First-principles data

Compound	Space group	Theory	Result
CoTe	P63/mmc	PET-OMat-S (machine-learned potential)	conventional cell volume 69.96 Å³; number of formula units Z 2
hcp La	P63/mmc	PBEsol+U	cell volume V (2 atoms) 68.95 Å³
CsLiS2	Imm2	PBEsol	conventional cell volume 281.5 Å³; number of atoms in the cell 8
Ni3Cu	Pmmn	MACE-MPA-0 (machine-learned potential)	cell volume (Z = 2) 89.42 Å³; volume per atom 11.18 Å³
In6Se5S	Cm	PBE+D3(BJ)	cell volume (Z = 2) 685.0 Å³
HfN	I4/mmm	PBE	unit-cell volume 46.61 Å³; number of atoms in the cell 4
In5As3PSb	P1	r²SCAN	volume of the unit cell (10 atoms) 291.3 Å³
Y2Ag3Pt3P2	Fmm2	TM	unit-cell volume (Z = 4) 721.3 Å³; volume per atom 18.03 Å³
MgHg2S3	Cc	SevenNet-0 (machine-learned potential)	cell volume (Z = 4) 617.7 Å³; volume per atom 25.74 Å³
SrCa2C3S	P21	r²SCAN	cell volume V (Z = 2) 255.2 Å³
Ca2AmSbO6	Pc	r²SCAN	conventional cell volume 267.8 Å³; number of atoms in the cell 20
Pd5ZnAs	P4/mmm	LDA	unit cell volume 103.1 Å³; number of atoms in the cell 7